Simulation summary

Rb2TmYS4 (P2/m) by r2SCAN+rVV10 shifted to the HSE06 gap (remark: 4f levels left out) -> direct-transition absorption onset at α = 1 × 10⁴ cm⁻¹ 3.93 eV, computed absorption threshold measured from the band-gap energy 0.69 eV, direct-transition absorption onset at α = 10 × 10⁴ cm⁻¹ 4.00 eV, 589 nm absorption coefficient due to k-conserving transitions 0.00 per μm, ideal solar cell efficiency for a 0.5 μm thick absorber with direct absorption only 0.1 %
K2NaMnO4 (Fddd) by r2SCAN+U shifted to the HSE06 gap -> direct-transition absorption onset at α = 1 × 10⁴ cm⁻¹ 3.87 eV, computed absorption threshold measured from the band-gap energy 0.02 eV, direct-transition absorption onset at α = 10 × 10⁴ cm⁻¹ 3.91 eV, 589 nm absorption coefficient due to k-conserving transitions 0.00 per μm, ideal solar cell efficiency for a 0.5 μm thick absorber with direct absorption only 0.1 %
SrSeO3 (P21/m) by r2SCAN shifted to the HSE06 gap -> direct-transition absorption onset at α = 1 × 10⁴ cm⁻¹ 5.17 eV, computed absorption threshold measured from the band-gap energy 0.03 eV, direct-transition absorption onset at α = 10 × 10⁴ cm⁻¹ 5.67 eV, 589 nm absorption coefficient due to k-conserving transitions 0.00 per μm, ideal solar cell efficiency for a 0.5 μm thick absorber with direct absorption only 0.0 %
Ba3Al2ZrO8 (P-3m1) by r2SCAN shifted to the HSE06 gap -> direct-transition absorption onset at α = 1 × 10⁴ cm⁻¹ 5.28 eV, computed absorption threshold measured from the band-gap energy 0.09 eV, direct-transition absorption onset at α = 10 × 10⁴ cm⁻¹ 6.12 eV, 589 nm absorption coefficient due to k-conserving transitions 0.00 per μm, ideal solar cell efficiency for a 0.5 μm thick absorber with direct absorption only 0.0 %
SrMg2WN4 (Pmn21) by r2SCAN shifted to the HSE06 gap -> direct-transition absorption onset at α = 1 × 10⁴ cm⁻¹ 4.49 eV, computed absorption threshold measured from the band-gap energy 0.60 eV, direct-transition absorption onset at α = 10 × 10⁴ cm⁻¹ 4.62 eV, 589 nm absorption coefficient due to k-conserving transitions 0.00 per μm, ideal solar cell efficiency for a 0.5 μm thick absorber with direct absorption only 0.0 %
BiI2Br (C2/m) by r2SCAN+rVV10 shifted to the HSE06 gap -> direct-transition absorption onset at α = 1 × 10⁴ cm⁻¹ 3.22 eV, computed absorption threshold measured from the band-gap energy 0.31 eV, direct-transition absorption onset at α = 10 × 10⁴ cm⁻¹ 3.45 eV, 589 nm absorption coefficient due to k-conserving transitions 0.00 per μm, ideal solar cell efficiency for a 0.5 μm thick absorber with direct absorption only 2.6 %
CsBa2Zn2F9 (R3m) by r2SCAN shifted to the HSE06 gap -> direct-transition absorption onset at α = 1 × 10⁴ cm⁻¹ 8.26 eV, computed absorption threshold measured from the band-gap energy 0.83 eV, direct-transition absorption onset at α = 10 × 10⁴ cm⁻¹ 9.03 eV, 589 nm absorption coefficient due to k-conserving transitions 0.00 per μm, ideal solar cell efficiency for a 0.5 μm thick absorber with direct absorption only 0.0 %
C11H12ClO4P (P-1) by r2SCAN+rVV10 shifted to the HSE06 gap -> direct-transition absorption onset at α = 1 × 10⁴ cm⁻¹ 3.53 eV, computed absorption threshold measured from the band-gap energy 0.01 eV, direct-transition absorption onset at α = 10 × 10⁴ cm⁻¹ 4.05 eV, 589 nm absorption coefficient due to k-conserving transitions 0.00 per μm, ideal solar cell efficiency for a 0.5 μm thick absorber with direct absorption only 1.1 %
Eu2(SO4)3 (R-3c) by r2SCAN shifted to the HSE06 gap -> direct-transition absorption onset at α = 1 × 10⁴ cm⁻¹ 3.08 eV, computed absorption threshold measured from the band-gap energy 0.00 eV, direct-transition absorption onset at α = 10 × 10⁴ cm⁻¹ 3.17 eV, 589 nm absorption coefficient due to k-conserving transitions 0.00 per μm, ideal solar cell efficiency for a 0.5 μm thick absorber with direct absorption only 3.7 %
LiGdS2 (I41/amd) by r2SCAN shifted to the HSE06 gap -> direct-transition absorption onset at α = 1 × 10⁴ cm⁻¹ 3.52 eV, computed absorption threshold measured from the band-gap energy 0.57 eV, direct-transition absorption onset at α = 10 × 10⁴ cm⁻¹ 3.67 eV, 589 nm absorption coefficient due to k-conserving transitions 0.00 per μm, ideal solar cell efficiency for a 0.5 μm thick absorber with direct absorption only 1.4 %
Na3Zn2NiF9 (P-3m1) by r2SCAN+U shifted to the HSE06 gap -> direct-transition absorption onset at α = 1 × 10⁴ cm⁻¹ 6.22 eV, computed absorption threshold measured from the band-gap energy 0.77 eV, direct-transition absorption onset at α = 10 × 10⁴ cm⁻¹ 6.93 eV, 589 nm absorption coefficient due to k-conserving transitions 0.00 per μm, ideal solar cell efficiency for a 0.5 μm thick absorber with direct absorption only 0.0 %
Cs3Bi2F9 (P321) by r2SCAN shifted to the HSE06 gap + SOC -> direct-transition absorption onset at α = 1 × 10⁴ cm⁻¹ 4.73 eV, computed absorption threshold measured from the band-gap energy 0.04 eV, direct-transition absorption onset at α = 10 × 10⁴ cm⁻¹ 5.25 eV, 589 nm absorption coefficient due to k-conserving transitions 0.00 per μm, ideal solar cell efficiency for a 0.5 μm thick absorber with direct absorption only 0.0 %
NaCaOF (P4/mmm) by r2SCAN shifted to the HSE06 gap -> direct-transition absorption onset at α = 1 × 10⁴ cm⁻¹ 5.24 eV, computed absorption threshold measured from the band-gap energy 0.08 eV, direct-transition absorption onset at α = 10 × 10⁴ cm⁻¹ 6.11 eV, 589 nm absorption coefficient due to k-conserving transitions 0.00 per μm, ideal solar cell efficiency for a 0.5 μm thick absorber with direct absorption only 0.0 %
C2H5LiO2 (Pbca) by r2SCAN+rVV10 shifted to the HSE06 gap -> direct-transition absorption onset at α = 1 × 10⁴ cm⁻¹ 6.80 eV, computed absorption threshold measured from the band-gap energy 0.11 eV, direct-transition absorption onset at α = 10 × 10⁴ cm⁻¹ 7.34 eV, 589 nm absorption coefficient due to k-conserving transitions 0.00 per μm, ideal solar cell efficiency for a 0.5 μm thick absorber with direct absorption only 0.0 %
PmCl2F (R3m) by r2SCAN+rVV10 shifted to the HSE06 gap (remark: 4f levels left out) -> direct-transition absorption onset at α = 1 × 10⁴ cm⁻¹ 6.21 eV, computed absorption threshold measured from the band-gap energy 0.58 eV, direct-transition absorption onset at α = 10 × 10⁴ cm⁻¹ 6.99 eV, 589 nm absorption coefficient due to k-conserving transitions 0.00 per μm, ideal solar cell efficiency for a 0.5 μm thick absorber with direct absorption only 0.0 %
CsAgI2 (I4/mcm) by r2SCAN+rVV10 shifted to the HSE06 gap -> direct-transition absorption onset at α = 1 × 10⁴ cm⁻¹ 3.80 eV, computed absorption threshold measured from the band-gap energy 0.05 eV, direct-transition absorption onset at α = 10 × 10⁴ cm⁻¹ 4.57 eV, 589 nm absorption coefficient due to k-conserving transitions 0.00 per μm, ideal solar cell efficiency for a 0.5 μm thick absorber with direct absorption only 0.3 %